Simulation summary

La2O2Te (I4/mmm) by SCAN => cell volume 223.0 Å³, number of formula units Z 2, volume per atom 22.30 Å³
Sc₂ZrPd₅ (Pbam, orthorhombic) by r²SCAN => cell volume (Z = 2) 274.4 Å³
TiAgAl (I4mm, tetragonal) by r²SCAN => cell volume 97.54 Å³, number of atoms in the cell 6, volume per atom 16.26 Å³
MgZrPdCu (F4̄3m, cubic) by r²SCAN => cell volume (Z = 4) 268.1 Å³